Calculated properties

Compound & Space group & Method & Result \\
\hline
Sc$_{5}$CS$_{4}$ & C2/m & r2SCAN & unit cell volume (20 atoms) 336.0 Å³ \\
HoThCo$_{4}$ & F-43m & r2SCAN & unit cell volume 373.2 Å³; number of atoms in the cell 24 \\
Y$_{6}$FeCu$_{3}$ & P-6 & MACE-MPA-0 (machine-learned potential) & unit cell volume (10 atoms) 237.6 Å³ \\
Ag$_{2}$SrZrO$_{4}$ & C2/m & PBE & volume of the conventional unit cell 274.6 Å³; number of atoms in the cell 16 \\
Ca$_{2}$AuAs & Fm-3m & PBEsol & unit-cell volume (16 atoms) 364.5 Å³; volume per atom 22.78 Å³ \\
CrAu$_{5}$ & C2/m & PBEsol & unit cell volume (12 atoms) 202.2 Å³; volume per atom 16.85 Å³ \\
Ag$_{2}$HgSiSe$_{4}$ & I-42m & PBEsol & unit cell volume (16 atoms) 401.8 Å³ \\
Sr$_{3}$Ti$_{2}$SnO$_{9}$ & P-3m1 & rigid-ion Morse (force field) & conventional cell volume 187.7 Å³; number of atoms in the cell 15 \\